Calculated properties

| crystal | space group | functional | result |
|---|---|---|---|
| Rb2MnBr4 | I4/mmm | r2SCAN+U+rVV10 | rubidium 4p occupation number per atom 6.0; occupied Rb 4p band centre relative to the VBM -9.53 eV; manganese 3d occupation number per atom 5.2; occupied Mn 3d band centre relative to the VBM -3.00 eV; bromine 4p occupation number per atom 5.7; occupied Br 4p band centre relative to the VBM -1.48 eV |
| NaBa3RhO6 | R-3c | DFT-r2SCAN | barium 5p occupation number per atom 5.8; barium 5p band centre (filled states only, Fermi level at zero) -11.50 eV; rhodium 4d occupation number per atom 6.7; rhodium 4d band centre (filled states only, Fermi level at zero) -4.23 eV; oxygen 2p occupation number per atom 5.2; oxygen 2p band centre (filled states only, Fermi level at zero) -2.44 eV |
| C₁₆H₁₂Ca₃N₂O₁₆ | P1̄ | r2SCAN+rVV10 | carbon 2p occupation number per atom 2.4; occupied C 2p band centre relative to the VBM -5.06 eV; oxygen 2p occupation number per atom 4.8; occupied O 2p band centre relative to the VBM -2.79 eV; nitrogen 2p occupation number per atom 3.6; occupied N 2p band centre relative to the VBM -3.51 eV |
| Zn3BeSe4 | P-43m | DFT-r2SCAN | zinc 3d occupation number per atom 10; occupied Zn 3d band centre relative to the VBM -6.37 eV; selenium 4p occupation number per atom 5.0; occupied Se 4p band centre relative to the VBM -2.53 eV |
| Ba₂AgInTe₅ | Cmc2₁ | r2SCAN+rVV10 | silver 4d occupation number per atom 9.9; occupied Ag 4d band centre relative to the VBM -4.02 eV; barium 5p occupation number per atom 6.0; occupied Ba 5p band centre relative to the VBM -13.29 eV; indium 5s occupation number per atom 1.1; occupied In 5s band centre relative to the VBM -6.09 eV |
| CoNi₉Cu₂ | P4/mmm | DFT-r2SCAN | cobalt 3d occupation number per atom 7.7; cobalt 3d band centre (filled states only, Fermi level at zero) -3.28 eV; nickel 3d occupation number per atom 8.8; nickel 3d band centre (filled states only, Fermi level at zero) -2.17 eV; copper 3d occupation number per atom 9.7; copper 3d band centre (filled states only, Fermi level at zero) -3.09 eV |
| HfZr₂Pd | P4/mmm | DFT-r2SCAN | hafnium 5d occupation number per atom 3.1; hafnium 5d band centre (filled states only, Fermi level at zero) -1.31 eV; zirconium 4d occupation number per atom 3.0; zirconium 4d band centre (filled states only, Fermi level at zero) -1.71 eV; palladium 4d occupation number per atom 9.2; palladium 4d band centre (filled states only, Fermi level at zero) -3.74 eV |
| BaCu₃Te₃ | P6₃/m | r2SCAN+rVV10 | barium 5p occupation number per atom 6.0; barium 5p band centre (filled states only, Fermi level at zero) -13.32 eV; copper 3d occupation number per atom 9.8; copper 3d band centre (filled states only, Fermi level at zero) -2.54 eV; tellurium 5s occupation number per atom 1.8; tellurium 5s band centre (filled states only, Fermi level at zero) -11.26 eV |
| RaPt₂S₄ | P2₁/m | DFT-r2SCAN | platinum 5d occupation number per atom 8.7; occupied Pt 5d band centre relative to the VBM -2.71 eV; sulfur 3p occupation number per atom 4.6; occupied S 3p band centre relative to the VBM -3.53 eV |
| ScRu₄Ga₃ | Pmmm | DFT-r2SCAN | scandium 3d occupation number per atom 1.8; scandium 3d band centre (filled states only, Fermi level at zero) -2.27 eV; ruthenium 4d occupation number per atom 7.5; ruthenium 4d band centre (filled states only, Fermi level at zero) -2.04 eV; gallium 4s occupation number per atom 1.0; gallium 4s band centre (filled states only, Fermi level at zero) -7.25 eV |
| Th8Al4H11 | P-42m | DFT-r2SCAN | thorium 6d occupation number per atom 2.7; thorium 6d band centre (filled states only, Fermi level at zero) -2.80 eV; thorium 5f occupation number per atom 0.5; thorium 5f band centre (filled states only, Fermi level at zero) -2.01 eV; aluminum 3p occupation number per atom 2.1; aluminum 3p band centre (filled states only, Fermi level at zero) -1.62 eV |
| La₅Al₂Te₂ | Cmce | r2SCAN+rVV10 | lanthanum 5d occupation number per atom 2.2; lanthanum 5d band centre (filled states only, Fermi level at zero) -1.76 eV; lanthanum 4f occupation number per atom 0.1; lanthanum 4f band centre (filled states only, Fermi level at zero) -1.49 eV; aluminum 3p occupation number per atom 2.2; aluminum 3p band centre (filled states only, Fermi level at zero) -1.15 eV |